First-principles data

At the r²SCAN level, Mg₈In intermetallic (No. 139) shows a density of states at the Fermi energy of 0.36 per eV per atom.
At the r²SCAN level, SrPd3B (Pm-3m) shows a density of states at the Fermi energy of 0.77 per eV per atom.
At the r²SCAN+rVV10 level, the barium tin arsenide BaSnAs (No. 129) shows a density of states at the Fermi energy of 0.37 per eV per atom.
According to r²SCAN, ZnAm₆Si₂S₁₄ (No. 143) has a density of states at the Fermi energy of 0.43 per eV per atom.
According to r²SCAN, Au₄InAl intermetallic (No. 12) has a density of states at the Fermi energy of 0.27 per eV per atom.
At the r²SCAN level, Y3IrPt2In3 (P-62m) shows a density of states at the Fermi energy of 0.74 per eV per atom.
At the r²SCAN level, C14 CeOs₂ (No. 194) shows a density of states at the Fermi energy of 1.04 per eV per atom.
According to r²SCAN, the praseodymium nickel boride PrNi₁₂B₆ (No. 36) has a density of states at the Fermi energy of 0.45 per eV per atom.
At the r²SCAN level, TiIrIn (C2/m) shows a density of states at the Fermi energy of 0.58 per eV per atom.
According to r²SCAN, Ag5Au2Ge (Pbam) has a density of states at the Fermi energy of 0.31 per eV per atom.
At the r²SCAN level, the barium magnesium silver germanide BaMg₂AgGe (No. 107) shows a density of states at the Fermi energy of 0.41 per eV per atom.
At the r²SCAN level, La6MgCo3 (Cmc21) shows a density of states at the Fermi energy of 0.78 per eV per atom.